{"formula": "Sr3Rh4Si4", "sg": "Immm", "xc": "DFT (r2SCAN)", "unit cell volume (Z = 2) [Å³]": 437.6}
{"formula": "NiAl2", "sg": "Immm", "xc": "DFT (PBE)", "unit cell volume (Z = 2) [Å³]": 81.18}
{"formula": "AlBN2", "sg": "R3m, #160", "xc": "PET-OMat-S (machine-learned potential)", "unit cell volume (hexagonal axes, Z = 3) [Å³]": 100.1}
{"formula": "Cu2Sb", "sg": "P6_3/mmc, #194", "xc": "MACE-MPA-0 (machine-learned potential)", "unit cell volume (6 atoms) [Å³]": 103.0}